HSE06 + SOC gives holes in CuAuS4 [P2/c] a S (900 K, doping 1e+18 cm⁻³) of 160 μV K⁻¹, a S (900 K, doping 1e+19 cm⁻³) of 425 μV K⁻¹, a S (900 K, doping 1e+20 cm⁻³) of 268 μV K⁻¹ and a S (900 K, doping 1e+21 cm⁻³) of 114 μV K⁻¹. HSE06 + SOC gives holes in SrSb2 [P21/m] a S (900 K, doping 1e+18 cm⁻³) of -39 μV K⁻¹, a S (900 K, doping 1e+19 cm⁻³) of -19 μV K⁻¹, a S (900 K, doping 1e+20 cm⁻³) of 102 μV K⁻¹ and a S (900 K, doping 1e+21 cm⁻³) of 61 μV K⁻¹. r2SCAN + SOC predicts that free holes in perovskite GaO₃Y [Pnma, orthorhombic] has a S (900 K, doping 1e+18 cm⁻³) of 904 μV K⁻¹, a S (900 K, doping 1e+19 cm⁻³) of 706 μV K⁻¹, a S (900 K, doping 1e+20 cm⁻³) of 508 μV K⁻¹ and a S (900 K, doping 1e+21 cm⁻³) of 311 μV K⁻¹. HSE06 + SOC predicts that conduction-band electrons in orthorhombic Ba₂Lu₂O₅ [Ima2, orthorhombic] has a S (900 K, doping 1e+18 cm⁻³) of -554 μV K⁻¹, a S (900 K, doping 1e+19 cm⁻³) of -357 μV K⁻¹ and a S (900 K, doping 1e+20 cm⁻³) of -173 μV K⁻¹. r2SCAN + SOC predicts that conduction-band electrons in rhombohedral InSbSeSn [R3m, rhombohedral] (remark: The undoped crystal's own electrons and holes change the coefficient by 10 μV/K or more up to 10²⁰ per cm³ at 300 K, up to 10²⁰ at 600 K and up to 10²⁰ at 900 K, and the second set's often at heavier doping and lower temperature too. Those values, of which some even have their sign reversed, hang on the overlap, and on giving electrons and holes the same relaxation time. r2SCAN can close a real gap. HSE06 gives these bands no gap) has a S (900 K, doping 1e+18 cm⁻³) of 23 μV K⁻¹, a S (900 K, doping 1e+19 cm⁻³) of 20 μV K⁻¹ and a S (900 K, doping 1e+20 cm⁻³) of -14 μV K⁻¹. HSE06 + SOC gives free holes in pyrargyrite Ag₃S₃Sb [R3c, rhombohedral] a S (900 K, doping 1e+18 cm⁻³) of 543 μV K⁻¹, a S (900 K, doping 1e+19 cm⁻³) of 346 μV K⁻¹ and a S (900 K, doping 1e+20 cm⁻³) of 164 μV K⁻¹. r2SCAN + SOC gives free holes in tetragonal O₆SrTa₂ [P4/mmm, tetragonal] a S (900 K, doping 1e+18 cm⁻³) of 825 μV K⁻¹, a S (900 K, doping 1e+19 cm⁻³) of 627 μV K⁻¹, a S (900 K, doping 1e+20 cm⁻³) of 429 μV K⁻¹ and a S (900 K, doping 1e+21 cm⁻³) of 233 μV K⁻¹. r2SCAN + SOC predicts that electrons in Mg2Sn2As3P [C2] has a S (900 K, doping 1e+18 cm⁻³) of -414 μV K⁻¹, a S (900 K, doping 1e+19 cm⁻³) of -240 μV K⁻¹ and a S (900 K, doping 1e+20 cm⁻³) of -170 μV K⁻¹. r2SCAN + SOC gives electrons in Sr3Y2O6 [I4/mmm] a S (900 K, doping 1e+18 cm⁻³) of -531 μV K⁻¹, a S (900 K, doping 1e+19 cm⁻³) of -335 μV K⁻¹ and a S (900 K, doping 1e+20 cm⁻³) of -160 μV K⁻¹. r2SCAN + SOC predicts that free holes in monoclinic BH₆KN₂ [P2₁, monoclinic] (remark: The holes are so heavy that they may hop rather than move in bands, which the calculation assumes) has a S (900 K, doping 1e+18 cm⁻³) of 861 μV K⁻¹, a S (900 K, doping 1e+19 cm⁻³) of 663 μV K⁻¹, a S (900 K, doping 1e+20 cm⁻³) of 464 μV K⁻¹ and a S (900 K, doping 1e+21 cm⁻³) of 265 μV K⁻¹. r2SCAN + SOC gives conduction-band electrons in trigonal O₆PbSb₂ [P3̄1m, trigonal] a S (900 K, doping 1e+18 cm⁻³) of -528 μV K⁻¹, a S (900 K, doping 1e+19 cm⁻³) of -332 μV K⁻¹ and a S (900 K, doping 1e+20 cm⁻³) of -153 μV K⁻¹. HSE06 + SOC gives electrons in Sc2(SO4)3 [R-3c] (remark: The electrons are so heavy that they may hop rather than move in bands, which the calculation assumes) a S (900 K, doping 1e+18 cm⁻³) of -867 μV K⁻¹, a S (900 K, doping 1e+19 cm⁻³) of -669 μV K⁻¹, a S (900 K, doping 1e+20 cm⁻³) of -471 μV K⁻¹ and a S (900 K, doping 1e+21 cm⁻³) of -275 μV K⁻¹. HSE06 + SOC gives conduction-band electrons in triclinic CCl₄CuGaO [P1̄, triclinic] a S (900 K, doping 1e+18 cm⁻³) of -736 μV K⁻¹, a S (900 K, doping 1e+19 cm⁻³) of -538 μV K⁻¹, a S (900 K, doping 1e+20 cm⁻³) of -340 μV K⁻¹ and a S (900 K, doping 1e+21 cm⁻³) of -147 μV K⁻¹. HSE06 + SOC predicts that holes in KCuS [Pnma] has a S (900 K, doping 1e+18 cm⁻³) of 753 μV K⁻¹, a S (900 K, doping 1e+19 cm⁻³) of 554 μV K⁻¹, a S (900 K, doping 1e+20 cm⁻³) of 355 μV K⁻¹ and a S (900 K, doping 1e+21 cm⁻³) of 151 μV K⁻¹. HSE06 + SOC gives free holes in monoclinic GaNbO₄ [C2/m, monoclinic] a S (900 K, doping 1e+18 cm⁻³) of 844 μV K⁻¹, a S (900 K, doping 1e+19 cm⁻³) of 646 μV K⁻¹, a S (900 K, doping 1e+20 cm⁻³) of 447 μV K⁻¹ and a S (900 K, doping 1e+21 cm⁻³) of 250 μV K⁻¹. r2SCAN + SOC gives electrons in B2AsP [I-42d] a S (900 K, doping 1e+18 cm⁻³) of -662 μV K⁻¹, a S (900 K, doping 1e+19 cm⁻³) of -465 μV K⁻¹, a S (900 K, doping 1e+20 cm⁻³) of -273 μV K⁻¹ and a S (900 K, doping 1e+21 cm⁻³) of -115 μV K⁻¹. HSE06 + SOC gives electrons in Cu2MgSnSe4 [P-42m] a S (900 K, doping 1e+18 cm⁻³) of -161 μV K⁻¹, a S (900 K, doping 1e+19 cm⁻³) of -229 μV K⁻¹ and a S (900 K, doping 1e+20 cm⁻³) of -115 μV K⁻¹. r2SCAN + SOC predicts that conduction-band electrons in orthorhombic AuCdCsS₂ [Cmme, orthorhombic] has a S (900 K, doping 1e+18 cm⁻³) of -623 μV K⁻¹, a S (900 K, doping 1e+19 cm⁻³) of -425 μV K⁻¹, a S (900 K, doping 1e+20 cm⁻³) of -234 μV K⁻¹ and a S (900 K, doping 1e+21 cm⁻³) of -77 μV K⁻¹. HSE06 + SOC predicts that conduction-band electrons in monoclinic S₂Se₃Sr₆Te [C2/m, monoclinic] has a S (900 K, doping 1e+18 cm⁻³) of -629 μV K⁻¹, a S (900 K, doping 1e+19 cm⁻³) of -431 μV K⁻¹, a S (900 K, doping 1e+20 cm⁻³) of -238 μV K⁻¹ and a S (900 K, doping 1e+21 cm⁻³) of -77 μV K⁻¹. HSE06 + SOC gives electrons in BaIn2 [Imma] a S (900 K, doping 1e+18 cm⁻³) of 4 μV K⁻¹, a S (900 K, doping 1e+19 cm⁻³) of 3 μV K⁻¹, a S (900 K, doping 1e+20 cm⁻³) of 2 μV K⁻¹ and a S (900 K, doping 1e+21 cm⁻³) of -17 μV K⁻¹. r2SCAN + SOC gives holes in La(H2PO2)3 [P-1] a S (900 K, doping 1e+18 cm⁻³) of 734 μV K⁻¹, a S (900 K, doping 1e+19 cm⁻³) of 535 μV K⁻¹, a S (900 K, doping 1e+20 cm⁻³) of 337 μV K⁻¹ and a S (900 K, doping 1e+21 cm⁻³) of 137 μV K⁻¹. r2SCAN + SOC predicts that free holes in tetragonal Cl₅CsSn₂ [I4/mcm, tetragonal] has a S (900 K, doping 1e+18 cm⁻³) of 784 μV K⁻¹, a S (900 K, doping 1e+19 cm⁻³) of 586 μV K⁻¹, a S (900 K, doping 1e+20 cm⁻³) of 387 μV K⁻¹ and a S (900 K, doping 1e+21 cm⁻³) of 188 μV K⁻¹. r2SCAN + SOC gives conduction-band electrons in orthorhombic Sr(OH)₂·H₂O [Pmc2₁, orthorhombic] a S (900 K, doping 1e+18 cm⁻³) of -549 μV K⁻¹, a S (900 K, doping 1e+19 cm⁻³) of -352 μV K⁻¹ and a S (900 K, doping 1e+20 cm⁻³) of -168 μV K⁻¹. r2SCAN + SOC gives electrons in antiperovskite Sc3AlC [Pm-3m] (remark: The undoped crystal's own electrons and holes change the coefficient by 10 μV/K or more up to 10²⁰ per cm³ at 300 K, up to 10²¹ at 600 K and up to 10²¹ at 900 K, and the second set's often at heavier doping and lower temperature too. Those values hang on the overlap, and on giving electrons and holes the same relaxation time. r2SCAN can close a real gap. HSE06 gives these bands no gap) a S (900 K, doping 1e+18 cm⁻³) of -22 μV K⁻¹, a S (900 K, doping 1e+19 cm⁻³) of -24 μV K⁻¹, a S (900 K, doping 1e+20 cm⁻³) of -33 μV K⁻¹ and a S (900 K, doping 1e+21 cm⁻³) of -79 μV K⁻¹.